Compound; Symmetry; Theory; Remark; Energy of formation [eV per atom]; observed
Mg14NiCrO16; P4/mmm; r2SCAN+U; -; -2.84; -
ferroelectric P2S6Sn2; -; DFT (r2SCAN); -; -0.41; -
tetragonal AgZr2; I4/mmm; MACE-MPA-0 (a learned potential that was trained on PBE), at its own relaxed structure and not DFT's; -; -0.11; -
trigonal Al2InO6Sc; P-3m1; MACE-MPA-0 (machine-learned potential); -; -2.91; -
orthorhombic Al6Cu2LaY; Amm2; DFT (r2SCAN); -; -0.50; -
tetragonal AgGaPd2; P4/mmm; SevenNet-l3i5 (machine-learned potential); -; -0.47; -
tetragonal CoNiPd4; P4/nmm; DFT (PBEsol); -; 0.01; -
MnPt3; P63/mmc; AM05; doubtful: it includes the strain energy of another functional's geometry; -0.24; -
tetragonal AgBiGa2Se2; I-4m2; PBEsol+D3; doubtful: it includes the strain energy of another functional's geometry; -0.18; -
hexagonal Mg14SbZn; P-6m2; DFT (r2SCAN); -; -0.03; -
orthorhombic Pt8SbY2; Amm2; DFT (r2SCAN); -; -0.79; -
RbCsGaF5; Pmmm; PET-MAD-S 1.6 (machine-learned potential); -; -3.07; -
tetragonal AuZnZr2; P4/mmm; SevenNet-0 (machine-learned potential); -; -0.37; -
cubic BPt6Sc2; Fm-3m; hybrid DFT (HSE06); -; -1.13; -
SnS2; R-3m; r2SCAN+rVV10; -; -0.52; SnS2 (hexagonal, P-3m1): formation enthalpy -153.6 kJ/mol (298.15 K)
trigonal HgMg5Se4Te2; P3m1; DFT (LDA); doubtful: it includes the strain energy of another functional's geometry; -0.92; -
rhombohedral C3Mo2Ti2; R-3m; optB88-vdW; doubtful: it includes the strain energy of another functional's geometry; -0.40; -
Zr3Pt3Sb4; I-43d; DFT (r2SCAN); -; -0.91; -
trigonal K2O7Tl4; P-31m; DFT (r2SCAN); -; -0.96; -
hexagonal PdPt4Y; P-6m2; DFT (r2SCAN); -; -0.72; -
monoclinic Pd8TiV3; C2/m; optPBE-vdW; doubtful: it includes the strain energy of another functional's geometry; -0.35; -
trigonal I6LiRbTe; P312; r2SCAN+rVV10; -; -0.73; -
cubic Bi4Ni3Zr3; I-43d; DFT (r2SCAN); -; -0.38; -
tetragonal Ga2TiZn; P4/mmm; DFT (LDA); -; -0.48; -